{"formula": "Ni3WP5", "sg": "Pmn21", "xc": "r2SCAN+rVV10", "magnetic moment [μB per formula unit]": 0.00}
{"formula": "ZrPaAs2", "sg": "R-3m", "xc": "DFT (r2SCAN)", "magnetic moment per formula unit [μB]": 0.00}